DFT results

With DFT (r2SCAN), we obtain for divanadium trisulfide (C2/c) an on-site magnetic moment m_V of 1.78 μ_B. Calculations on Mg2Co5PtB2 (P4/mbm) with DFT (r2SCAN) yield an on-site magnetic moment m_Pt of 0.47 μ_B and an on-site magnetic moment m_B of -0.06 μ_B. Calculations on LiGaCrO4 (C2/c) with r²SCAN+U yield an on-site magnetic moment m_Cr of 1.75 μ_B. With r²SCAN+U, we obtain for Mg30NiVO32 (P4/mmm) an on-site magnetic moment m_Ni of 1.69 μ_B and an on-site magnetic moment m_V of 2.23 μ_B. Calculations on MgRhF6 (C2/m) with r²SCAN+rVV10 yield an on-site magnetic moment m_Rh of 0.57 μ_B. Calculations on MnPd14Zn (Amm2) with DFT (r2SCAN) yield an on-site magnetic moment m_Mn of 4.17 μ_B.